Calculations on F on O's site in BaMgTe2O7 in Ama2 (site 8c at 0.01 0.34 0.81, in the growth that favours it most) with r2SCAN with HSE06 band edges yield a formation energy for EF in the middle of the band gap of 0.16 eV.
Calculations on Y₆Rh₅Ga in Immm, orthorhombic with DFT-r2SCAN yield an average volume per atom of 20.4 A^3/atom.
Calculations on an Al-on-Zr substitution (Al_{Zr}) in ZrOTe in P4/nmm, tetragonal with DD-RSH-CAM yield a (+1/-1) level relative to the valence band maximum of 0.39 eV and a (+1/-1) level's depth below the conduction band minimum of 0.91 eV.
Calculations on La2ZnGe3 in Fmmm with DFT-r2SCAN yield an unscreened free-electron (Drude) plasma energy of 3.07 eV, a minimum principal-axis bare plasma energy ħω_p,min of 2.30 eV, an energy of the lowest plasmon mode of 13.71 eV, a −ε′/ε″ (633 nm) of 0.10, a total solar absorptance of an opaque surface of 44 % and a light transmittance τv of a 10 nm layer of 32 %.
With DFT-HSE06, we obtain for Ti₂Fe₃Sn in P6₃/mmc, hexagonal a calculated VBM–CBM gap of 0.00 eV.
With DFT-PBEsol, we obtain for the (112̄0) Sn₄GeTe₅ surface in R3̄m, rhombohedral (t_film = 6.6 Å) (remark: doubtful: the cells may differ in a second way, such as a distortion that only some of them made, so their differences needn't come from the stated change) a surface ionization potential (IP) of 4.48 eV.
Calculations on HfVCAs in P63mc with DFT-r2SCAN (remark: metallic, and in good metals electrons carry most of the heat) yield a ratio of bulk modulus to shear modulus of 1.49, a P-wave velocity VP of 6.16 km s⁻¹, a transverse elastic wave velocity vt of 3.67 km s⁻¹, a mean acoustic wave velocity of 4.06 km s⁻¹, a Debye temperature of 505 K and a κ_min of 1.3 W/m-K.
Calculations on SnGeSeTe in P4mm (at 3 GPa) with DFT-PBEsol yield a lowest zone-center optical phonon frequency (negative if imaginary) of 38.25 cm-1.
With MGGAC, we obtain for a sheet of Sb2SSe2 (two layers, turned 180°, Se over Se) a calculated minimum direct band gap of 0.928 eV.
Calculations on La₂Au₄Zn₃Ge in P4̄m2, tetragonal with DFT-r2SCAN yield an imaginary dielectric function ε2 (interband only) at 0.5 eV of 108, an imaginary dielectric function ε2 (interband only) at 0.75 eV of 61, an imaginary dielectric function ε2 (interband only) at 1 eV of 44, an imaginary dielectric function ε2 (interband only) at 1.25 eV of 27, an imaginary dielectric function ε2 (interband only) at 1.5 eV of 22 and an imaginary dielectric function ε2 (interband only) at 2 eV of 21.
With DFT-r2SCAN, we obtain for Bi₂O₂S (bismuth oxysulfide) in Pnnm, orthorhombic a shear modulus of elasticity of 30.1 GPa, an elastic modulus of 76.9 GPa, a Poisson ratio of 0.28, a ρ of 8.87 g/cm3, a bulk modulus of 54.1 GPa and an A^U of 0.97.
Calculations on a vanadium-on-Hf substitution in 1T-hafnium disulfide (at the allowed chemical potentials that minimize its formation energy) with r2SCAN+rVV10 with HSE06 band edges yield a formation energy (charge +1, Fermi level at VBM) of 0.59 eV, a formation energy (charge 0, Fermi level at VBM) of 0.83 eV, a formation energy (charge -1, Fermi level at VBM) of 1.58 eV and a formation energy (charge -2, Fermi level at VBM) of 3.20 eV.
Calculations on a neutral N monovacancy (V_{N}) in LiN₃ (lithium azide) in C2/m, monoclinic (4i site at (0.38, 0, 0.26), N-rich conditions) with DFT-r2SCAN yield a formation energy before relaxation of 0.94 eV and a net moment change of 1 μB.
With DFT-r2SCAN, we obtain for Rb₃MgHg₂F₉ in P3̄m1, trigonal a distance to the convex hull of 4 meV/atom, a cohesive energy of the solid of 3.48 eV atom⁻¹, a ρ of 5.69 g/cm3 and an E_form (SOC) of -2.622 eV atom⁻¹.
With r2SCAN+rVV10, we obtain for SiS2-type beryllium bromide (at T = 300 K) a phonon thermal conductivity (κph) of 2.7 W/m-K, an isotopically pure lattice thermal conductivity of 2.7 W/m-K, a κph with boundary scattering for 100 nm grains of 2.3 W/m-K, a lattice thermal diffusivity of 2.0 mm²/s, a volumetric heat capacity at constant volume of 1.37 MJ/(m³ K) and a Cv-weighted anharmonic phonon linewidth as % of frequency of 2.7.
With r2SCAN+U, we obtain for Ba₂FeO₄ in Pnma, orthorhombic a distance to the convex hull of 39 meV/atom and a ρ of 5.57 g/cm3.
Calculations on Cd₂Si₂AsP₃ in C2, monoclinic with DFT-HSE06 yield a lowest zone-center optical phonon frequency (negative if imaginary) of 65.30 cm-1.
Calculations on elpasolite Cs₂NaYbCl₆ (-1.2% (001) biaxial strain) with DFT-PBEsol yield an average volume per atom of 29.0 A^3/atom.
Calculations on CdZnSe₂ in P3m1, trigonal with HSE06 with spin–orbit coupling yield a number density of carriers of each sign without doping at 900 K of 7.6e+14 cm^-3.
Calculations on Bi5Sb2O12 in C2/m with DFT-r2SCAN yield an electronic density of states N(EF) with SO coupling of 0.15 per eV per atom.
With r2SCAN+rVV10, we obtain for Pnma IrSi(011) on Cmcm InPO4(010) (remark: this method failed a lab check: work of separation) an ideal work of separation (W_sep) of 1.64 J m⁻².
Calculations on the (100) Gd₅Ru₂ surface in C2/c, monoclinic (Gd-terminated, with Ru beneath) with DFT-r2SCAN yield an electron work function of 2.72 eV.
With r2SCAN with HSE06 band edges, we obtain for a Sb-on-Ta substitution (Sb_{Ta}) in B-tantalum pentoxide an emission linewidth at 300 K for hole capture by the -2 charge state of 0.67 eV.
With DFT-r2SCAN, we obtain for Er₂CuSe in Cmcm, orthorhombic (remark: 4f levels left out) a calculated VBM–CBM gap of 0.00 eV.
Calculations on amorphous Ge35Sb21Se44 with r2SCAN+rVV10 (remark: a learned potential made the glass) yield a mass density of 5.01 g/cm3.
With DFT-r2SCAN, we obtain for IrPd in Pmmn a real part of the dielectric function at 633 nm of -30 and an imaginary part of the relative permittivity at 633 nm of 35.
Calculations on the (103) surface of V3Au2 in I4/mmm (ending in half a plane of V over V and Au) with DFT-r2SCAN yield a mean of the two principal surface stresses (tension positive) of 1.9 N/m.
Calculations on a film of Al on 4H-SiC(0001) with DFT-r2SCAN yield an energy per unit interface area of 1.52 J m⁻².
With DFT-r2SCAN, we obtain for NiAs-type PtSb in P63/mmc a number of 5d electrons per platinum atom in filled states of 9.0, an EF-referenced center of mass of the occupied Pt 5d partial DOS of -3.96 eV, a number of 5s electrons per antimony atom in filled states of 1.7, an EF-referenced center of mass of the occupied Sb 5s partial DOS of -9.90 eV, a number of 5p electrons per antimony atom in filled states of 3.2 and an EF-referenced center of mass of the occupied Sb 5p partial DOS of -4.32 eV.
With r2SCAN with HSE06 band edges, we obtain for a Ga monovacancy (V_{Ga}) in stannite CuZn₂GaSe₄ (at the allowed chemical potentials that minimize its formation energy) (remark: further charges may be stable) a formation energy (charge +3, Fermi level at VBM) of 2.55 eV, a formation energy (charge +2, Fermi level at VBM) of 2.31 eV, a formation energy (charge +1, Fermi level at VBM) of 2.57 eV, a formation energy (charge -1, Fermi level at VBM) of 3.04 eV and a formation energy (charge -3, Fermi level at VBM) of 4.87 eV.
Calculations on electrons in the conduction band of BaScSe₂F in P4/mmm, tetragonal with HSE06 with spin–orbit coupling yield a Seebeck coefficient α for a doping density of 1e+18/cm³ at 300 K of -408 uV/K, a Seebeck coefficient α for a doping density of 1e+19/cm³ at 300 K of -218 uV/K and a Seebeck coefficient α for a doping density of 1e+20/cm³ at 300 K of -73 uV/K.
With DFT-r2SCAN, we obtain for La₂CoAgC in P4/mmm, tetragonal (remark: The state that began with all its spins parallel has lost its moments, and lies 47 meV per spin above this order in r2SCAN, which is far less than parallel spins do in the model. So its spins don't follow the model, and none of these values can be relied on) a molecular-field ordering temperature of 498 K, a Curie-Weiss temperature θCW of -401 K and a magnon band width of 339 meV.